First-principles data

Mo$_{2}$HfO$_{8}$ (space group C2/m, monoclinic) by hybrid DFT (HSE06) → calculated band-gap energy 4.40 eV
Fr6At2Br3 (space group C2/m) by r2SCAN+rVV10 → N(E$_{F}$) with SOC 0.19 per eV per atom
GaMoZr$_{2}$ (space group P4/mmm, tetragonal) by DFT (r2SCAN) → number of 4p electrons per gallium atom in filled states 2.4, E$_{F}$-referenced center of mass of the occupied Ga 4p partial DOS -2.22 eV
AsP$_{3}$ (space group Cm, monoclinic) by r2SCAN+rVV10 → elastic tensor component C$_{11}$ 32.5 GPa, elastic tensor component C$_{12}$ 13.7 GPa, elastic tensor component C$_{13}$ 33.5 GPa, elastic tensor component C$_{22}$ 165 GPa, elastic tensor component C$_{23}$ 17.7 GPa, elastic tensor component C$_{33}$ 98.2 GPa
zinc-blende AlAs, Ru interstitial migration, +2 charge state by hybrid DFT (HSE06) (remark: At the highest saddle the closed shell isn't the lowest electronic state; If the spin changes on the way, to 2 unpaired electrons, the barrier in r2SCAN in the smaller cell could be as low as 2.23 eV; If the spin changes on the way, to 4 unpaired electrons, the barrier in r2SCAN could be as low as 2.14 eV; If the spin changes on the way, to 4 unpaired electrons, the barrier in HSE06 could be as low as 2.14 eV) → E$_{mig}$ for 3D diffusion 2.45 eV
Ca2HfRh5Si2 (space group P4/mbm) by DFT (r2SCAN) → reflectivity at 450 nm 38 %, reflectivity at 550 nm 43 %, reflectivity at 633 nm 49 %, reflectivity at 650 nm 50 %
GaInPtCa (space group Cmc2$_{1}$, orthorhombic) by DFT (r2SCAN) → reflectivity at 450 nm 51 %, reflectivity at 550 nm 50 %, reflectivity at 633 nm 56 %, reflectivity at 650 nm 56 %
M-fergusonite NbPrO$_{4}$, negative charge carriers (e⁻) by r2SCAN + SOC → thermoelectric power at 600 K and a carrier density of 1e+18 cm⁻³ -729 μV/K, thermoelectric power at 600 K and a carrier density of 1e+19 cm⁻³ -531 μV/K, thermoelectric power at 600 K and a carrier density of 1e+20 cm⁻³ -338 μV/K, thermoelectric power at 600 K and a carrier density of 1e+21 cm⁻³ -165 μV/K
Sn$_{3}$Co$_{8}$Sc$_{5}$ (space group Pm$\bar{3}$m, cubic) by DFT (r2SCAN) → mass density 7.20 g/cm³, decomposition energy (negative if stable) 53 meV per atom, E$_{coh}$ 4.56 eV atom⁻¹, total density of states (TDOS) at E$_{F}$ 0.32 per eV per atom
ordered Sr$_{0.75}$Ca$_{0.25}$Te (space group Cmmm, orthorhombic), negative charge carriers (e⁻) by HSE06 + SOC → thermoelectric power at 900 K and a carrier density of 1e+18 cm⁻³ -622 μV/K, thermoelectric power at 900 K and a carrier density of 1e+19 cm⁻³ -424 μV/K, thermoelectric power at 900 K and a carrier density of 1e+20 cm⁻³ -232 μV/K, thermoelectric power at 900 K and a carrier density of 1e+21 cm⁻³ -81 μV/K
rock-salt MgO, negative charge carriers (e⁻) by HSE06 + SOC → thermoelectric power at room temperature and a carrier density of 1e+18 cm⁻³ -362 μV/K, thermoelectric power at room temperature and a carrier density of 1e+19 cm⁻³ -175 μV/K, thermoelectric power at room temperature and a carrier density of 1e+20 cm⁻³ -50 μV/K
SnSb3 (space group R-3m), Si substituting for Sb, 1 in 24 by DFT (r2SCAN) → density of states N(E) averaged over approximately E$_{F}$ ± 0.4 eV 0.318 states/eV per atom
Cr$_{4}$CoCuS$_{8}$ (space group F$\bar{4}$3m, cubic) by DFT (r2SCAN) → optical absorption per unit volume of a small spherical particle in water between 400 and 700 nm 8.6 μm²/μm³, optical absorption per unit volume of a small spherical particle in water between 700 and 1350 nm 6.6 μm²/μm³
Pt$_{3}$NaO$_{4}$ (space group Pm$\bar{3}$n, cubic) by DFT (r2SCAN) → N(E$_{F}$) with SOC 0.13 per eV per atom, spin-orbit-corrected cohesive energy E$_{coh}$ 4.40 eV atom⁻¹
MnBaKO$_{4}$ (space group Pnma, orthorhombic) by r2SCAN+U and HSE06 → maximum polar-mode LO frequency ω$_{LO}$ 874 cm⁻¹
Zn–Ga–In–Zr–O glass (12.3 at.% Zn, 11.9 at.% Ga, 9 at.% In, 7.8 at.% Zr and 59.1 at.% O) by r2SCAN+rVV10 (remark: a learned potential made the glass) → site-averaged Ga Born charge 2.97 e, site-averaged In Born charge 3.27 e, site-averaged O Born charge -2.20 e, site-averaged Zn Born charge 2.14 e, site-averaged Zr Born charge 4.98 e
non-crystalline TiZrW (atomic ratio Ti:Zr:W = 39:32:29) by DFT (r2SCAN) (remark: a learned potential made the glass; some cells are partly ordered; not converged) → S(300 K) 4.0 μV/K
KTaO$_{3}$/Ba$_{0.5}$Sr$_{0.5}$TiO$_{3}$ interface (substrate: NaTaO$_{3}$(001)) by a dielectric-dependent hybrid + SOC → valence-band edge of KTaO$_{3}$ above that of Ba$_{0.5}$Sr$_{0.5}$TiO$_{3}$ -0.583 eV, calculated E$_{g}$(KTaO$_{3}$) 3.869 eV, calculated E$_{g}$(Ba$_{0.5}$Sr$_{0.5}$TiO$_{3}$) 3.300 eV
Pt$_{4}$Mg$_{2}$Si$_{3}$ (space group Cmce, orthorhombic) by DFT (r2SCAN) → rigidity modulus 45.9 GPa, Young's modulus E 126 GPa, ν 0.37, mass density 10.8 g/cm³, hydrostatic bulk modulus 165 GPa, universal anisotropy index (5G_V/G$_{R}$ + K$_{V}$/K$_{R}$ − 6) 1.6
MoInCdO$_{4}$ (space group Imma, orthorhombic) by r2SCAN+U → mass density 6.73 g/cm³, decomposition energy (negative if stable) 6 meV per atom
C$_{4}$H$_{5}$F$_{3}$O$_{3}$ (space group P$\bar{1}$, triclinic), P = 3 GPa by rVV10 → calculated direct gap E$_{g}$,dir 4.784 eV
YLa$_{2}$CaS$_{4}$ (space group P2/m, monoclinic) by DFT (r2SCAN) → zz component of the Ca electric-field-gradient tensor in its principal axis system 0.27 ×10²¹ V/m², calcium electric field gradient (EFG) asymmetry parameter 0.17, absolute value of the nuclear quadrupole coupling constant of calcium 0.267 MHz, highest-frequency Ca NQR line 0.057 MHz, zz component of the Y electric-field-gradient tensor in its principal axis system 0.62 ×10²¹ V/m², yttrium electric field gradient (EFG) asymmetry parameter 0.62
AlGeTe (space group R$\bar{3}$m, rhombohedral) by HLE16 → calculated band-gap energy 0.89 eV
C14 Ir$_{2}$Mg by DFT (r2SCAN) → N(E$_{F}$) with SOC 0.71 per eV per atom, spin-orbit-corrected cohesive energy E$_{coh}$ 5.16 eV atom⁻¹